Q: What does r2SCAN give for Zn$_{\mathrm{Ag}}^{0}$ in rhombohedral BaAgZn$_2$ (R$\bar{3}$m) (32 atoms/cell)?
A: The mean outward shift of the defect site's first shell of neighbours is -0.046 Å and the largest shift of a host atom is 0.046 Å.